Calculated properties

We ran r2SCAN on Ca$_6$Zn$_5$Sn (Immm) and found that its cell volume per atom is 25 Å3/atom.
When PbMn$_2$Br$_6$ (C2/m) is calculated with r2SCAN+U+rVV10, the cell volume per atom is 30 Å3/atom.
When HfZrMoN$_2$ (R3m) is calculated with PET-OMAD-S (machine-learned potential), the cell volume per atom is 13 Å3/atom.
When AgNiTc2O8 (C2/m) is calculated with r2SCAN+U, the cell volume per atom is 14 Å3/atom.